Computed values

| Compound | Symmetry | Functional | Remark | Result |
|---|---|---|---|---|
| Na2LiMoF6 | Fm-3m | r2SCAN+SOC | another spin order may be lower | net moment 3.00 μB/formula unit |
| Th2Au2Hg | P4/mbm | r2SCAN meta-GGA | - | magnetic moment per formula unit 0.00 μB |
| Gd3ZnO | Pm-3m | r2SCAN+rVV10 | - | total spin moment 0.00 μB/formula unit |
| FeCoAl | Cmmm | r2SCAN meta-GGA | - | net moment 3.55 μB/formula unit |
| L12-ordered Fe3Pt | - | r2SCAN+rVV10 | - | magnetic moment 9.37 μB/formula unit |
| YCuTeS | Pnma | r2SCAN+D4 | - | magnetic moment 0.00 μB per formula unit |
| Sc2MoSi2 | P4/mbm | DFT (PBEsol) | - | total magnetic moment 0.00 μB/formula unit |
| HfOsSb | F-43m | r2SCAN meta-GGA | - | net magnetic moment 0.00 μB per formula unit |